Calculations on TaVO5 (Pmn21) with SCAN yield a volume of the conventional unit cell (14 atoms) of 180.3 Å³.

With r2SCAN+rVV10, we obtain for cubic Al₂Pd (Fm3̄m) a cell volume V of 204.3 Å³, a number of atoms in the cell of 12 and a volume per atom of 17.03 Å³.

With vdW-DF2, we obtain for tetragonal ZnK₂F₂Cl₂ (I4/mmm) a unit cell volume of 353.2 Å³ and a number of atoms in the cell of 14.

With r2SCAN+rVV10, we obtain for orthorhombic IrBiYSe₅ (Pmc2₁) a cell volume of 362.2 Å³ and a number of formula units Z of 2.

Calculations on Au5Zn2Al2 (C2/m) with r2SCAN yield a volume of the unit cell of 300.6 Å³, a number of formula units Z of 2 and a volume per atom of 16.70 Å³.

With SG4, we obtain for CaZn2AlSn (F222) a cell volume of 408.9 Å³, a number of atoms in the cell of 20 and a volume per atom of 20.45 Å³.

With r2SCAN, we obtain for tetragonal SnCdAu₂S₄ (I4̄2m) a unit cell volume (Z = 2) of 386.3 Å³ and a volume per atom of 24.14 Å³.

Calculations on Hf4NiPd (P4/mcc) with r2SCAN yield a conventional cell volume (Z = 2) of 223.7 Å³ and a volume per atom of 18.64 Å³.